Computed values

PBEsol gives Ga2Al2NP3 (space group Cm, No. 8) a cell volume (16 atoms) of 288.7 Å³.

r2SCAN+rVV10 predicts that NbRhSi (space group Pnma) has a volume of the unit cell (Z = 4) of 174.5 Å³ and a volume per atom of 14.54 Å³.

r2SCAN-L gives Ti4AlO2S (space group P-6m2, No. 187) a volume of the conventional unit cell (Z = 1) of 100.0 Å³.

r2SCAN predicts that rock-salt GaN (space group Fm-3m) has a cell volume V of 74.96 Å³, a number of atoms in the cell of 8 and a volume per atom of 9.370 Å³.

HSE06 gives PbZn3Se2Te2 (space group Pm, No. 6) a unit cell volume of 230.7 Å³ and a number of atoms in the cell of 8.

HSE06 gives VPd2Au (space group R-3m, No. 166) a unit cell volume (hexagonal axes, Z = 3) of 180.5 Å³.

HSE06 predicts that Zn2CdAl3Bi3Te3 (space group Cm) has a unit cell volume (24 atoms) of 756.0 Å³.

r2SCAN+rVV10 gives TlAgSn2Te2 (space group P3m1, No. 156) a unit cell volume of 208.2 Å³ and a number of formula units Z of 1.

PBEsol gives NiCu2Al (space group P4/mmm) a unit cell volume of 46.17 Å³ and a number of atoms in the cell of 4.

PBE gives K2SrSn4 (space group Cmcm, No. 63) a cell volume (28 atoms) of 1285 Å³.

PET-OMAD-S (machine-learned potential) gives Cu2GaBS4 (space group I-4, No. 82) a conventional cell volume of 254.9 Å³ and a number of formula units Z of 2.

r2SCAN+rVV10 gives SnTe (space group Cmc2_1, No. 36) a unit-cell volume (8 atoms) of 258.2 Å³.

BEEF-vdW gives NbRh (space group P4/mmm, No. 123) a volume of the unit cell of 32.01 Å³ and a number of atoms in the cell of 2.

PBEsol predicts that YN (space group P63/mmc) has a cell volume V of 67.00 Å³ and a number of atoms in the cell of 4.

r2SCAN+SOC gives VMoP2 (space group Pmc21) a unit cell volume (Z = 2) of 111.6 Å³.

LDA predicts that ZrVC (space group R3m, No. 160) has a unit cell volume (hexagonal axes) of 119.5 Å³ and a number of atoms in the cell of 9.

PBEsol predicts that Hf6Co3NiSi6 (space group Cm, No. 8) has a cell volume (32 atoms) of 473.4 Å³ and a volume per atom of 14.79 Å³.

r2SCAN predicts that RaPt (space group Fm-3m, No. 225) has a unit cell volume (Z = 4) of 279.6 Å³.

r2SCAN+rVV10 gives CrAlF6 (space group Fm-3m, No. 225) a cell volume V (32 atoms) of 402.7 Å³.

r2SCAN predicts that ordered Hf0.5Ti0.5As (space group P-3m1, No. 164) has a volume of the unit cell (4 atoms) of 75.84 Å³.

vdW-DF-C09 predicts that Ba2ScO3F (space group P4/nmm) has a cell volume (14 atoms) of 230.6 Å³.

r2SCAN+U predicts that Mg4VO5 (space group R-3m, No. 166) has a cell volume (hexagonal axes, 90 atoms) of 850.5 Å³ and a volume per atom of 9.450 Å³.

r2SCAN+rVV10 predicts that SiH (space group P-3m1, No. 164) has a volume of the conventional unit cell of 64.14 Å³ and a number of formula units Z of 2.

r2SCAN gives PbAg2GeO4 (space group I222, No. 23) a conventional cell volume (16 atoms) of 237.4 Å³.